Formula	Symmetry	Functional	Hill-averaged shear modulus G_H [GPa]	E_VRH [GPa]	Elastic stiffness coefficient c11 [GPa]	Elastic stiffness coefficient c12 [GPa]	Elastic stiffness coefficient c13 [GPa]	Elastic stiffness coefficient c33 [GPa]
Mo2CrRuN4	P3m1	SevenNet-0 (machine-learned potential)	86.71	239.9	486.3	296.2	221.9	634.0